Simulation summary

Y₂Ni₃Ge (#166) by DFT (r2SCAN) => cell volume (hexagonal axes, Z = 3) 286.2 Å³
YTiN₂ (#166) by DFT (r2SCAN) => unit cell volume (hexagonal axes) 140.7 Å³, number of formula units Z 3, volume per atom 11.73 Å³
HfSnSe₄ (#65) by DFT-PBEsol => cell volume V (Z = 2) 326.1 Å³
Nb₂Pd (#129) by WC => cell volume V 100.2 Å³, number of formula units Z 2
Ta6C2NCl6 (C2/m) by r²SCAN+rVV10 => conventional cell volume 465.3 Å³, number of formula units Z 2, volume per atom 15.51 Å³
ZrTaP (#189) by AM05 => cell volume (9 atoms) 148.0 Å³
Pb₂ZrTiO₆ (#99) by DFT-PBE => unit-cell volume 142.6 Å³, number of atoms in the cell 10
rock-salt CsBr by DFT (LDA) => unit-cell volume 346.5 Å³, number of atoms in the cell 8